DFT results

Calculations on B2 SrTe with PBE0 yield a unit cell volume (Z = 1) of 67.30 Å³ and a volume per atom of 33.65 Å³.